Calculated properties

monoclinic Li₄MnHfO₆ in C2 / r²SCAN+U / abs(CQ) for Hf: 1152 MHz / maximum hafnium nuclear quadrupole resonance (NQR) frequency: 247 MHz
tetragonal Mg₆ZnCrO₈ in P4/mmm / r²SCAN+U / PDOS(EF) of zinc 3d orbitals per eV per atom of Zn: 0.00 / PDOS(EF) of chromium 3d orbitals per eV per atom of Cr: 0.60 / PDOS(EF) of oxygen 2p orbitals per eV per atom of O: 0.020